{"compound": "Pr₂RuOsP₂O₂", "space_group": "P-4m2, tetragonal", "method": "r²SCAN", "nearest neighbours (Os–P) [Å]": 2.33, "nearest neighbours (Ru–P) [Å]": 2.33, "nearest neighbours (Pr–O) [Å]": 2.35}
{"compound": "Na₂CS₃", "space_group": "C2/c, monoclinic", "method": "r²SCAN", "energy above hull [meV/atom]": 98, "cohesive energy [eV/atom]": 3.70, "density [g/cm³]": 1.99}